Na4B5C5 in No. 8 by r²SCAN -> compression modulus 130 GPa
Ti2GaGe3 in Amm2 by r²SCAN -> compression modulus 119 GPa
ZrH3 in No. 223 by r²SCAN -> compression modulus 147 GPa
ZnCo3F8 in No. 21 by r2SCAN+U -> compression modulus 59 GPa
NbCr4Al in No. 216 by r²SCAN -> compression modulus 223 GPa
BaLa2NiO5 in No. 71 by r2SCAN+U -> compression modulus 122 GPa
Ba4Te3O in No. 221 by PET-MAD-S 1.6+D3(BJ) (machine-learned potential) -> compression modulus 35 GPa
Ti8Sn2Bi in No. 12 by r²SCAN -> compression modulus 103 GPa
NaErSe2 in No. 166 by r²SCAN -> compression modulus 44 GPa
RhBi2 in No. 12 by r2SCAN+rVV10 -> compression modulus 50 GPa
ordered Mg0.75Zn0.25Se in No. 215 by GGA-PBEsol -> compression modulus 51 GPa
ZnCd2HgS4 in No. 111 by WC -> compression modulus 66 GPa